Computed values

Q: What does r2SCAN give for Au2Zn3Al (Cmcm)?
A: The Bader partial charge averaged over Au sites is -1.18 e, the Bader partial charge averaged over Zn sites is 0.24 e and the Bader partial charge averaged over Al sites is 1.63 e.

Q: What does r2SCAN+rVV10 give for CsRbMgI4 (P21/m)?
A: The Bader partial charge averaged over Cs sites is 0.84 e, the Bader partial charge averaged over Rb sites is 0.84 e, the Bader partial charge averaged over Mg sites is 1.64 e and the Bader partial charge averaged over I sites is -0.83 e.

Task: estimate the r2SCAN result for HfSiO4 (I41/amd).
Answer: Bader partial charge averaged over Hf sites 2.81 e, Bader partial charge averaged over Si sites 3.32 e and Bader partial charge averaged over O sites -1.53 e

Q: What does r2SCAN give for Fe5Ni6Cu (Cmmm)?
A: The Bader partial charge averaged over Fe sites is 0.37 e, the Bader partial charge averaged over Ni sites is -0.29 e and the Bader partial charge averaged over Cu sites is -0.11 e.

Q: What does r2SCAN+U give for Mg4Mo2O9 (C2/c)?
A: The Bader partial charge averaged over Mg sites is 1.76 e, the Bader partial charge averaged over Mo sites is 2.64 e and the Bader partial charge averaged over O sites is -1.37 e.

Q: What does r2SCAN give for ZrMo2Al4 (I4/mmm)?
A: The Bader partial charge averaged over Zr sites is 1.31 e, the Bader partial charge averaged over Mo sites is -1.14 e and the Bader partial charge averaged over Al sites is 0.24 e.

Q: What does r2SCAN+U give for SnVO2 (C2/m)?
A: The Bader partial charge averaged over Sn sites is 0.69 e, the Bader partial charge averaged over V sites is 1.93 e and the Bader partial charge averaged over O sites is -1.31 e.

Task: estimate the r2SCAN result for Ce3PdS6 (Cmc21).
Answer: Bader partial charge averaged over Ce sites 1.94 e, Bader partial charge averaged over Pd sites 0.21 e and Bader partial charge averaged over S sites -1.01 e

Task: estimate the r2SCAN result for CsScF4 (Cmcm).
Answer: Bader partial charge averaged over Cs sites 0.93 e, Bader partial charge averaged over Sc sites 2.26 e and Bader partial charge averaged over F sites -0.80 e

Task: estimate the r2SCAN+rVV10 result for Cd2ZnTe2Se (Cmc21).
Answer: Bader partial charge averaged over Cd sites 0.66 e, Bader partial charge averaged over Zn sites 0.73 e, Bader partial charge averaged over Te sites -0.62 e and Bader partial charge averaged over Se sites -0.81 e

Task: estimate the r2SCAN+rVV10 result for C6H8N2 (P21/c).
Answer: Bader partial charge averaged over C sites 0.36 e, Bader partial charge averaged over H sites 0.05 e and Bader partial charge averaged over N sites -1.29 e

Q: What does r2SCAN give for ordered Zr0.5Ti0.5Fe (P4/mmm)?
A: The Bader partial charge averaged over Zr sites is 1.19 e, the Bader partial charge averaged over Ti sites is 1.18 e and the Bader partial charge averaged over Fe sites is -1.18 e.